| compound | symmetry | functional | result |
|---|---|---|---|
| MoW3 | P2/m | r2SCAN | shear modulus 152 GPa; Young's modulus 392 GPa; Poisson ratio 0.29; density 17 g/cm³; hydrostatic bulk modulus 309 GPa; universal anisotropy index 0.05 |
| Ir2LaNi3 | Cmmm | r2SCAN | electrons per atom (filled shells, Ir 5d) 8.0; band centre from the Fermi level (filled shells, Ir 5d) -2.98 eV |